formula, space group, theory, result
CaYPt4In2, P-6m2, HSE06 hybrid DFT, unit-cell volume (Z = 1) 162.7 Å³; volume per atom 20.33 Å³
AgBiSCl2, Cmcm, DFT-LDA, unit-cell volume (Z = 4) 445.3 Å³
Ba2ScTaO6, P4/mmm, r2SCAN meta-GGA, unit-cell volume (Z = 1) 140.7 Å³; volume per atom 14.07 Å³
Pd4PtIn2Al, Pbam, r2SCAN+rVV10, unit-cell volume 251.8 Å³; number of formula units Z 2
Bi2SSe2, Cm, BEEF-vdW, unit-cell volume 310.3 Å³; number of atoms in the cell 10
MgPt2Ge, P63/mmc, r2SCAN+rVV10, unit-cell volume 131.6 Å³; number of atoms in the cell 8
Co2SSe, P3m1, DFT-LDA, unit-cell volume 187.5 Å³; number of formula units Z 3; volume per atom 15.62 Å³
CaMg4Ag2, Cmmm, r2SCAN meta-GGA, unit-cell volume 323.8 Å³; number of formula units Z 2
SnSi2, C2/m, PET-OMat-S (machine-learned potential), unit-cell volume (12 atoms) 298.7 Å³
Pb3Sn2HgS6, C2/m, PBEsol0, unit-cell volume 587.3 Å³; number of formula units Z 2
Sc6AlInN8, Pm, PET-OMat-S+D3(BJ) (machine-learned potential), unit-cell volume 177.0 Å³; number of formula units Z 1; volume per atom 11.06 Å³
ScAl2Ga2N5, R3m, DFT-LDA, unit-cell volume (hexagonal axes) 339.2 Å³; number of formula units Z 3
Nb3Ru5Ni4, Pmmm, HISS, unit-cell volume 157.3 Å³; number of atoms in the cell 12
Na3GeO3, R-3, r2SCAN meta-GGA, unit-cell volume (hexagonal axes) 611.1 Å³; number of atoms in the cell 42
Li2SrTaNbS7, Cmmm, DFT (PBE), unit-cell volume (Z = 4) 990.5 Å³
VMn3Se6, R-3, SevenNet-0 (machine-learned potential), "unit-cell volume (hexagonal axes, 30 atoms) 625.3 Å³"